Calculated properties

- LaPt₅Ge₃ (space group Cmcm, no. 63): r2SCAN unit-cell volume (36 atoms) 662.0 Å³
- Bi2ScSbS3Te3 (space group Cm): PBE+D3(BJ) unit cell volume 558.5 Å³, number of atoms in the cell 20, volume per atom 27.92 Å³